DFT results

Calculations on triclinic C10H20CaN2O8S2 [P-1] with r2SCAN+rVV10 shifted to the HSE06 gap yield a refractive index at long wavelengths of 1.60, an electronic permittivity of 2.57, a refractive index at 589 nm of 1.62, a birefringence at long wavelengths of 0.085, a birefringence at 589 nm of 0.092 and a Abbe number of 63. Calculations on tetragonal Al7Ba2Pd [P-4m2] with r²SCAN yield a colour CIELAB (L*) of 81, a colour CIELAB (a*) of -1, a colour CIELAB (b*) of 1 and a colour CIELAB (C*) of 1.